compound & symmetry & theory & unit-cell volume (hexagonal axes, Z = 3) [Å³] & volume per atom [Å³] \\
\hline
SnCd3SSe3 & R3m & PBEsol+D3(BJ) & 522.6 & 21.77 \\